ZnNiTi(PO4)3 (R3c) was studied in r²SCAN+U, where its magnetic polarization J equals 0.055 T and its DOS spin polarization at E_F equals 100 %.
Within r2SCAN meta-GGA, Ti2VAl (Cmcm) is found to have a magnetic polarization J of 0.34 T and a DOS spin polarization at E_F of -59 %.
CsNaNpBr5 (C2/c) was studied in r²SCAN+U, where its magnetic polarization J equals 0.14 T.
BaAg₄Cu₃F₁₂ (Im3̄, No. 204) was studied in r²SCAN+U, where its magnetic polarization J equals 0.12 T.
Ba₈In₂Sn (C2/m, No. 12) was studied in r2SCAN meta-GGA, where its magnetic polarization J equals 0.045 T and its DOS spin polarization at E_F equals 90 %.
MnInCrSe3 (Cmcm) was studied in r2SCAN meta-GGA, where its magnetic polarization J equals 0.13 T and its DOS spin polarization at E_F equals 22 %.
NaPbCd2Cl8 (P2/m) was studied in r²SCAN+rVV10, where its magnetic polarization J equals 0.031 T and its DOS spin polarization at E_F equals 10 %.
Ni2Pd (Fd-3m) was studied in r2SCAN meta-GGA, where its magnetic polarization J equals 0.51 T and its DOS spin polarization at E_F equals -82 %.